Task: estimate the r²SCAN result for Sc5Zr5Sn6 [Amm2].
Answer: unit-cell volume (Z = 2) 728.0 Å³

Task: estimate the GGA-PBEsol result for Sn4Ge9Si3 [P3m1].
Answer: unit-cell volume 399.9 Å³, number of atoms in the cell 16 and volume per atom 24.99 Å³

Task: estimate the HSE result for Ba4SSe3 [R-3m].
Answer: unit-cell volume (hexagonal axes) 853.6 Å³ and number of atoms in the cell 24

Task: estimate the r²SCAN result for lithium hexafluoroplatinate(IV) [P42/mnm].
Answer: unit-cell volume (Z = 2) 195.0 Å³

Q: What does r2SCAN+D4 give for silver monoiodide [P63/mmc]?
A: The unit-cell volume is 126.0 Å³, the number of atoms in the cell is 4 and the volume per atom is 31.49 Å³.

Task: estimate the r2SCAN+rVV10 result for LaBiRuO5 [P4/nmm].
Answer: unit-cell volume 276.8 Å³, number of formula units Z 2 and volume per atom 17.30 Å³

Q: What does r²SCAN give for MgCdZn2O4 [I-4m2]?
A: The unit-cell volume is 170.7 Å³, the number of formula units Z is 2 and the volume per atom is 10.67 Å³.

Task: estimate the PET-OMat-S (machine-learned potential) result for TaNbC2 [P4/mmm].
Answer: unit-cell volume 45.31 Å³ and number of atoms in the cell 4